Task: estimate the r²SCAN with HSE06 band edges result for an O vacancy in Pb6B10O21 (P-1, triclinic) (2i site at (0.35, 0.42, 0.2)) (remark: further charges may be stable).
Answer: ε(2+/0) − E_v 3.05 eV and E_c − ε(2+/0) 1.31 eV

Task: estimate the r²SCAN with HSE06 band edges result for N on O's site in DyBi2O4I (P4/mmm) (remark: 4f levels left out).
Answer: ε(3+/2+) − E_v 0.40 eV, E_c − ε(3+/2+) 1.77 eV, ε(0/-) − E_v 0.92 eV and E_c − ε(0/-) 1.25 eV

Task: estimate the HSE06 result for a N substitutional on S in Cu2AlBS4 (I-4, tetragonal).
Answer: ε(0/-) − E_v 0.51 eV and E_c − ε(0/-) 2.49 eV

Task: estimate the HSE06 result for Al on Ga's site next to Fe on Ga's site in wurtzite GaN (P63mc).
Answer: ε(0/-) − E_v 2.72 eV and E_c − ε(0/-) 0.47 eV

Q: What does DD-RSH-CAM give for a Se vacancy in Mg4SnSe6 (magnesium tin selenide) (Cc, monoclinic) (Wyckoff position 4a (0.12, 0.27, 0.29)) (remark: further charges may be stable)?
A: The ε(2+/0) − E_v is 1.10 eV and the E_c − ε(2+/0) is 2.22 eV.

Task: estimate the r²SCAN with HSE06 band edges result for Sr on Cs's site in CsLiCN2 (P2/c).
Answer: ε(+/0) − E_v 3.16 eV, E_c − ε(+/0) 0.86 eV, ε(0/-) − E_v 3.62 eV and E_c − ε(0/-) 0.40 eV

Task: estimate the r²SCAN with HSE06 band edges result for a N substitutional on O in normal spinel dimagnesium titanate.
Answer: ε(+/0) − E_v 1.86 eV, E_c − ε(+/0) 4.44 eV, ε(0/-) − E_v 2.82 eV and E_c − ε(0/-) 3.48 eV

Task: estimate the r²SCAN+rVV10 with HSE06 band edges result for a Nb substitutional on Ti in CuTiPSe5 (P-1, triclinic) (2i site at (0.23, 0.5, 0.5)).
Answer: ε(+/0) − E_v 0.14 eV and E_c − ε(+/0) 0.79 eV

Task: estimate the DD-RSH-CAM result for interstitial Al in zinc-blende aluminum monophosphide (F-43m, cubic).
Answer: ε(3+/2+) − E_v 0.98 eV, E_c − ε(3+/2+) 1.53 eV, ε(2+/+) − E_v 1.94 eV, E_c − ε(2+/+) 0.57 eV, ε(+/0) − E_v 2.45 eV and E_c − ε(+/0) 0.05 eV

Q: What does DD-RSH-CAM give for a Te vacancy in Ag2Ga2Te3Se (C2, monoclinic) (Wyckoff position 2a (0, 0.71, 0))?
A: The ε(2+/0) − E_v is 0.45 eV, the E_c − ε(2+/0) is 1.12 eV, the ε(0/-) − E_v is 0.99 eV, the E_c − ε(0/-) is 0.58 eV, the ε(-/2-) − E_v is 1.17 eV and the E_c − ε(-/2-) is 0.41 eV.

Task: estimate the HSE06 result for a Li substitutional on Cd in ordered Hg0.5Cd0.5S (Pmn21, orthorhombic).
Answer: ε(+/-) − E_v 0.39 eV and E_c − ε(+/-) 0.85 eV

Q: What does PBE0 give for Al on Zr's site next to Sr on Hf's site in HfZrO4 (Pc) (an ordered alloy) (remark: the host may rearrange around Al_Zr–Sr_Hf(-1))?
A: The ε(-/3-) − E_v is 2.19 eV.

Task: estimate the r²SCAN+rVV10 with HSE06 band edges result for an In vacancy in AgIn2AsS2 (I-4m2, tetragonal) (remark: further charges may be stable).
Answer: ε(+/-) − E_v 0.58 eV and E_c − ε(+/-) 0.21 eV

Task: estimate the DD-RSH-CAM result for interstitial N in Mg3WN4 (magnesium tungsten nitride) (Pmn21, orthorhombic) (remark: further charges may be stable).
Answer: ε(0/-) − E_v 3.58 eV, E_c − ε(0/-) 1.99 eV, ε(-/3-) − E_v 4.76 eV and E_c − ε(-/3-) 0.81 eV

Q: What does HSE06 give for a S substitutional on F in Zr(PO4)F (C2/c, monoclinic) (remark: further charges may be stable)?
A: The ε(3+/+) − E_v is 1.57 eV, the E_c − ε(3+/+) is 4.56 eV, the ε(+/0) − E_v is 2.02 eV, the E_c − ε(+/0) is 4.11 eV, the ε(0/-) − E_v is 2.81 eV and the E_c − ε(0/-) is 3.32 eV.

Task: estimate the HSE06 result for a Sb vacancy in ordered AlSb0.75As0.25 (P-43m, cubic).
Answer: ε(3+/+) − E_v 0.12 eV, ε(+/-) − E_v 0.71 eV and E_c − ε(+/-) 0.73 eV

Q: What does HSE06 give for interstitial Zn in ZnO (F-43m) (remark: further charges may be stable)?
A: The ε(2+/+) − E_v is 2.28 eV, the E_c − ε(2+/+) is 0.12 eV, the ε(+/0) − E_v is 2.37 eV and the E_c − ε(+/0) is 0.03 eV.

Q: What does HSE06 give for a Dy substitutional on Ca in Ba2CaAl2P4 (barium calcium aluminum phosphide) (C2/m, monoclinic) (remark: 4f levels left out)?
A: The ε(+/0) − E_v is 1.00 eV and the E_c − ε(+/0) is 0.02 eV.

Task: estimate the DD-RSH-CAM result for Se vacancy in Ag2In2TeSe3 (C2) (site 2b at 0 0.76 0.5) (remark: further charges may be stable).
Answer: ε(2+/0) − E_v 0.41 eV, E_c − ε(2+/0) 0.85 eV, ε(0/-) − E_v 1.18 eV and E_c − ε(0/-) 0.08 eV

Task: estimate the r²SCAN with HSE06 band edges result for Cl on O's site in SrCa2O3 (P-3m1) (site 1b at 0 0 0.5).
Answer: ε(+/0) − E_v 4.97 eV and E_c − ε(+/0) 0.03 eV

Task: estimate the r2SCAN result for a Fe–S defect pair (Fe_Ga–S_O) in β-gallium sesquioxide (remark: Fe_Ga–S_O(+6) may not be converged; Fe_Ga–S_O(+5) may not be converged; the host may rearrange around Fe_Ga–S_O(+5); the host may rearrange around Fe_Ga–S_O(+6)).
Answer: ε(6+/5+) − E_v -0.21 eV

Q: What does r²SCAN with HSE06 band edges give for Zn vacancy in Zn2SiO4 (I-42d) (remark: further charges may be stable)?
A: The ε(-/2-) − E_v is 2.17 eV and the E_c − ε(-/2-) is 2.57 eV.

Q: What does HSE06 give for interstitial Sr in SrV2O6 (C2/m) (remark: further charges may be stable; The perfect crystal gains by a distortion that a defect or a carrier set off in another calculation, so it is probably unstable at 0 K, and these numbers are for the undistorted form)?
A: The ε(2+/+) − E_v is 2.76 eV and the E_c − ε(2+/+) is 1.24 eV.

Task: estimate the r²SCAN with HSE06 band edges result for a Ga-on-Cu antisite in CuGaOS (P21/c, monoclinic) (remark: further charges may be stable).
Answer: ε(2+/0) − E_v 0.50 eV and E_c − ε(2+/0) 0.84 eV

Q: What does r²SCAN with HSE06 band edges give for a Cl substitutional on O in Bi2GeO5 (Cmc21, orthorhombic) (8b site (0.1, 0.17, 0.41))?
A: The ε(+/-) − E_v is 2.63 eV and the E_c − ε(+/-) is 1.13 eV.

Task: estimate the r2SCAN result for a C–Mg defect pair (C_N–Mg_B) in h-boron nitride (remark: C_N–Mg_B(-1) has rearranged away from the named sites).
Answer: ε(0/-) − E_v 1.74 eV

Q: What does r²SCAN with HSE06 band edges give for a S-on-O antisite in lanthanum silver oxysulfide (P4/nmm, tetragonal) (remark: further charges may be stable; The perfect crystal gains by a distortion that a defect or a carrier set off in another calculation, so it is probably unstable at 0 K, and these numbers are for the undistorted form)?
A: The ε(2+/0) − E_v is 0.36 eV and the E_c − ε(2+/0) is 2.01 eV.

Task: estimate the HSE06 result for a N-on-Si antisite in LiSi2N3 (Cmc21, orthorhombic).
Answer: ε(2-/3-) − E_v 4.17 eV and E_c − ε(2-/3-) 2.34 eV

Task: estimate the PBE0 result for a S–O defect pair (S_O–O_i) in monoclinic hafnium(IV) oxide (P21/c, monoclinic) (remark: S_O–O_i(+2) has rearranged away from the named sites; S_O–O_i(0) has rearranged away from the named sites).
Answer: ε(2+/0) − E_v 3.30 eV

Task: estimate the HSE06 result for a N substitutional on O in orthorhombic antiperovskite Ca3SiO (Pnma, orthorhombic).
Answer: ε(0/-) − E_v 0.00 eV and E_c − ε(0/-) 0.61 eV

Task: estimate the HSE06 result for interstitial H in MgSnN2 (I-42d).
Answer: ε(+/0) − E_v 2.15 eV and E_c − ε(+/0) 0.03 eV

Q: What does r²SCAN with HSE06 band edges give for a Zn substitutional on Ge in zinc-blende Ge0.5Si0.5 (remark: further charges may be stable)?
A: The ε(0/-) − E_v is 0.21 eV, the E_c − ε(0/-) is 0.88 eV, the ε(-/2-) − E_v is 0.46 eV and the E_c − ε(-/2-) is 0.64 eV.